We ran DFT-r2SCAN on ZnCu<sub>2</sub>GeS<sub>4</sub> (Ama2) (under biaxial strain of -0.75% in the (100) plane) and found that its longest S bond length in the first coordination shell is 2.459 angstrom and its strain component in the direction normal to (100) is 0.821 %.